We ran r2SCAN+rVV10 on triclinic C38H38O2 in P-1 and found that its effective mass of electrons is 3.70 m0.
We ran r2SCAN on pyrite-type MgF2 and found that its elastic constant C11 is 203 GPa, its elastic constant C12 is 72.3 GPa and its elastic constant C44 is 61.9 GPa.